monoclinic TaEuCa2O6 (Pc, #7) was studied in DFT-r2SCAN, where its mean Bader charge (Ca) equals 1.59 e, its mean Bader charge (Eu) equals 2.08 e, its mean Bader charge (Ta) equals 2.99 e and its mean Bader charge (O) equals -1.37 e.
InSiCN (P3m1) was studied in PET-OMat-S (machine-learned potential), where its bulk modulus equals 157 GPa.
cubic Yb3SbBr3 (Pm-3m, #221) was studied in r²SCAN+rVV10, where its electrons per atom (filled shells, Sb 5p) equals 3.9, its band centre from the Fermi level (filled shells, Sb 5p) equals -2.83 eV, its electrons per atom (filled shells, Br 4p) equals 5.3 and its band centre from the Fermi level (filled shells, Br 4p) equals -5.69 eV.
rhombohedral PaBi2NaS6 (R3, #146) was studied in r²SCAN+rVV10, where its energy above hull equals 41 meV/atom, its cohesive energy equals 4.21 eV/atom, its density equals 5.47 g/cm³ and its formation energy with spin-orbit coupling equals -0.988 eV/atom.
The (111) surface of Ca8N5 (C2/m) was studied in DFT-r2SCAN, where its surface energy equals 0.58 J/m2.
tetragonal Ir2MnNb (P4/mmm, #123) was studied in DFT-r2SCAN, where its resistivity times mean free path along worst axis equals 15.3 ×10⁻¹⁶ Ω m².
Hole carriers in monoclinic RhAs2 (P2_1/c, #14) was studied in HSE06 with spin–orbit coupling, where its highest power factor over relaxation time (300 K) equals 25 ×10¹⁰ W/(m K² s), its highest power factor over relaxation time (600 K) equals 61 ×10¹⁰ W/(m K² s) and its highest power factor over relaxation time (900 K) equals 91 ×10¹⁰ W/(m K² s).
tetragonal V4SrFr2O12 (P4/mmm, #123) was studied in r²SCAN+U, where its rms displacement at 298 K (O, c) equals 0.143 Å and its rms displacement at 298 K (O, perpendicular to c) equals 0.135 Å.
Ti2V2Mo6ZnGe3C8 (Aem2) was studied in DFT-r2SCAN, where its shear modulus equals 128 GPa and its Young's modulus equals 323 GPa.
Y3CuSi2 (Pnma) was studied in DFT-r2SCAN, where its mean Bader charge (Y) equals 1.58 e, its mean Bader charge (Cu) equals -1.05 e and its mean Bader charge (Si) equals -1.84 e.
rhombohedral Zn8RhSc3 (R3m, #160) was studied in DFT-r2SCAN, where its width of hyperbolic range equals 0.00 eV and its mean interband ε2 from 800 to 2500 nm equals 44.
cubic TaURb2O6 (Fm-3m, #225) was studied in r²SCAN+U, where its net magnetic moment equals 0.00 μB/atom.
Within r²SCAN with HSE06 band edges, Al(Zn) in tetragonal ordered Cd0.5Zn0.5S (P-4m2, #115) (in the growth limit that most favours this defect) (remark: further charges may be stable) is found to have a formation energy with Fermi level in mid gap of -0.55 eV.
orthorhombic Al10Ru2Ca (Cmcm, #63) was studied in DFT-r2SCAN, where its resistivity times mean free path along worst axis equals 41.4 ×10⁻¹⁶ Ω m².
Within r²SCAN+SOC, tetragonal PtRh2Ir (I4/mmm, #139) is found to have a volume of 14.2 Å³/atom.
Within DFT-r2SCAN, orthorhombic VLaSe3 (Pnma, #62) is found to have an electron mass (along c) of 0.95 m_e, an electron mass (along a) of 1.4 m_e and an electron mass (along b) of 2.1 m_e.
Within DFT-r2SCAN, a neutral P-on-Ag antisite in K4AgAuP2 (C2/m) (32-atom cell, from the pure elements) is found to have a formation energy of 0.80 eV.
orthorhombic Al4IrRhSc2 (Amm2, #38) was studied in DFT-r2SCAN, where its mean Bader basin volume (Sc) equals 11.5 Å³, its mean Bader basin volume (Rh) equals 32.6 Å³, its mean Bader basin volume (Ir) equals 36.2 Å³ and its mean Bader basin volume (Al) equals 11.3 Å³.
triclinic C15H16N2O4S (P-1, #2) was studied in r²SCAN+rVV10, where its field gradient Vzz (S) equals 20.8 ×10²¹ V/m², its field gradient's asymmetry (S) equals 0.68, its quadrupole coupling size (S) equals 34.9 MHz and its highest NQR line (S) equals 18.7 MHz.
triclinic Ni3Mn2NbP6O24 (P1, #1) was studied in r²SCAN+U, where its mean Bader charge (Ni) equals 1.51 e, its mean Bader charge (Mn) equals 1.90 e, its mean Bader charge (Nb) equals 2.96 e, its mean Bader charge (P) equals 3.89 e and its mean Bader charge (O) equals -1.44 e.
V(Mo)^{0} in beta-MoGe2 (I4/mmm, #139) (Mo-rich growth conditions) was studied in DFT-r2SCAN, where its formation energy equals 2.25 eV.
Within DFT-r2SCAN, cubic Zn3NF3 (Pm-3m, #221) is found to have a field gradient Vzz (Zn) of -8.46 ×10²¹ V/m², a field gradient's asymmetry (Zn) of 0.00, a quadrupole coupling size (Zn) of 25.0 MHz, a highest NQR line (Zn) of 7.49 MHz, a field gradient Vzz (N) of 0.00 ×10²¹ V/m² and a field gradient Vzz (F) of -7.80 ×10²¹ V/m².
Within DFT-r2SCAN, cubic CrMoNbTa (F-43m, #216) is found to have an interband ε2 (0.5 eV) of 53, an interband ε2 (0.75 eV) of 54, an interband ε2 (1 eV) of 43, an interband ε2 (1.25 eV) of 28, an interband ε2 (1.5 eV) of 23 and an interband ε2 (2 eV) of 23.
Within DFT-r2SCAN, orthorhombic Ga2Zn3Ag7 (Fmmm, #69) is found to have a bulk modulus of 98 GPa.